Task: estimate the PET-OMat-S (machine-learned potential) result for cubic zinc sulphide (under uniaxial strain of +3% in the [001] direction).
Answer: mean lattice thermal conductivity at 300 K 29.23 W/(m K), lattice thermal conductivity across the c axis at 300 K 28.39 W/(m K), lattice thermal conductivity along the c axis at 300 K 30.93 W/(m K) and mean lattice thermal conductivity at 300 K with a single isotope of each element 31.94 W/(m K)
In the lab, ZnS (cubic, F-43m) shows a thermal conductivity of 27 W/(m K) (single crystal, undoped). In the lab, unstrained ZnS (F-43m) shows a thermal conductivity of 27 W/(m K) (m-ZnS grade).

Task: estimate the PET-OMat-S (machine-learned potential) result for InAlN2 (space group Pmc21).
Answer: mean lattice thermal conductivity at 300 K 61.87 W/(m K) and mean lattice thermal conductivity at 300 K with a single isotope of each element 62.23 W/(m K)